Calculated properties

| formula | method | remark | Kubo–Greenwood ρdc at 300 K [μΩ cm] |
|---|---|---|---|
| amorphous Ni₆₃B₃₇ alloy (at.%) | r²SCAN | a learned potential made the glass | 150 |